At the r2SCAN level, the (310) surface of Cu3NbTe2S2 [Cmm2] shows a surface energy of 0.57 J/m2. According to LDA, the (10-10) face of Ge2 Rh3 Sn1 [P6/mmm, #191] has a surface energy of 1.62 J/m2. At the r2SCAN level, the (10-14) face of Al2 Ni3 Si3 [R3m, #160] (treated as non-magnetic) shows a surface energy of 1.45 J/m2. At the MS1 level, the (100) face of Cu1 Ga2 Sc2 [P4/mbm, #127] (thickness t = 12.9 Å) (remark: doubtful: it includes the strain energy of another functional's geometry) shows a surface energy of 1.61 J/m2. At the r2SCAN level, the (20-23) face of C36 NbZn2 shows a surface energy of 2.12 J/m2. At the r2SCAN level, the (001) face of N3 Nb2 [P42/nmc, #137] shows a surface energy of 1.46 J/m2. At the r2SCAN level, the (101) face of Co1 Pd2 Pt2 [I4/mmm, #139] (terminated by half a plane of Co over Pd) shows a surface energy of 1.92 J/m2. At the r2SCAN level, the (001) surface of NaH2PO4 [P21/c] shows a surface energy of 0.28 J/m2. According to r2SCAN, the (10-13) surface of W2Co3Si [P63/mmc] has a surface energy of 2.99 J/m2. At the r2SCAN level, the (100) face of Ba3 H11 K1 Li4 [P212121, #19] shows a surface energy of 0.48 J/m2. According to r2SCAN, the (112) face of Ag1 Al1 I4 [I-4, #82] has a surface energy of 0.09 J/m2. At the r2SCAN level, the (01-12) face of Lu1 Mo1 O12 P3 [R-3, #148] shows a surface energy of 0.71 J/m2. According to r²SCAN+rVV10, the (10-15) face of Ni1 Sb1 Ti1 [P63mc, #186] (treated as non-magnetic) has a surface energy of 1.58 J/m2. According to r²SCAN+rVV10, the (001) face of Ag1 Cu1 Hg1 S4 Si1 [I-4, #82] (remark: may be polar) has a surface energy of 0.61 J/m2. According to HISS, the (11-20) face of Al1 As4 In3 [P3m1, #156] (thickness t = 4.2 Å) (remark: doubtful: it includes the strain energy of another functional's geometry) has a surface energy of 0.49 J/m2. At the r2SCAN level, the (100) face of Ca1 F6 Mg2 [P42/mnm, #136] shows a surface energy of 0.73 J/m2. According to r2SCAN, the (1-10) face of H1 Li3 O5 W1 [P-1, #2] has a surface energy of 0.57 J/m2. At the r2SCAN level, the (10-12) face of Cu5 La1 Sn1 [P63/mmc, #194] shows a surface energy of 1.30 J/m2. At the r2SCAN level, the (101) face of Ba1 Ni2 P2 [I4/mmm, #139] (terminated by P over Ni) shows a surface energy of 0.85 J/m2. According to LDA, the (11-20) surface of Sc2SnN [P63/mmc] (6.5 Å film) (remark: doubtful: it includes the strain energy of another functional's geometry) has a surface energy of 1.73 J/m2. According to r²SCAN+rVV10, the (0001) face of As2 Ca1 Sn2 [R-3m, #166] has a surface energy of 0.34 J/m2. According to r²SCAN+rVV10, the (001) face of Sc2 Se4 Sr1 [Pnma, #62] (terminated by Se over Sr) has a surface energy of 0.84 J/m2. At the r²SCAN+rVV10 level, the (20-1) face of Cr2 Te6 Ti1 [C2/m, #12] (terminated by 2 Te over Te) shows a surface energy of 0.20 J/m2. At the r2SCAN level, the (010) face of Bi2 Mn4 O9 [C2/c, #15] shows a surface energy of 0.52 J/m2. At the r2SCAN level, the (101) surface of BiMgS2Br [C2/m] shows a surface energy of 0.29 J/m2. According to r2SCAN, the (10-2) face of C1 Ge11 N16 [Pm, #6] (remark: may be polar) has a surface energy of 1.38 J/m2. According to r2SCAN, the (103) face of Ba1 O3 Sr2 [Immm, #71] (terminated by Ba1 O3 Sr2 over Ba1 O3 Sr2) has a surface energy of 0.52 J/m2. At the r²SCAN+rVV10 level, the (001) surface of Ba3Zr2Se7 [I4/mmm] (ending in Se over Ba) shows a surface energy of 0.42 J/m2. According to r2SCAN, the (110) face of Ir4 Rh1 [I4/m, #87] (thickness t = 12.8 Å) has a surface energy of 3.36 J/m2. According to r2SCAN, the (151) face of Fe1 Pd5 [Cmmm, #65] has a surface energy of 1.73 J/m2. At the SOGGA level, the (110) face of Al4 Rh1 Ru3 [P4/mmm, #123] (thickness t = 8.4 Å) (remark: doubtful: it includes the strain energy of another functional's geometry) shows a surface energy of 2.67 J/m2. According to N12, the (11-20) face of Ca1 Hg1 I2 [R-3m, #166] (thickness t = 19.7 Å) (remark: doubtful: it includes the strain energy of another functional's geometry) has a surface energy of 0.11 J/m2.